According to r2SCAN, Heusler Zn₂AuCu has an E_form of -0.15 eV/atom. According to r2SCAN+rVV10, tetragonal Mg₄TeSe₂S [P4̄m2, No. 115] has an E_form of -1.37 eV/atom. At the r2SCAN level, SrMgF4 [Cmc21] shows an E_form of -4.02 eV/atom. At the rSCAN level, tetragonal magnesium cobalt nitride Mg₂Co₂N [P4/mmm, No. 123] (remark: not the ground state; doubtful: it includes the strain energy of another functional's geometry) shows an E_form of -0.06 eV/atom.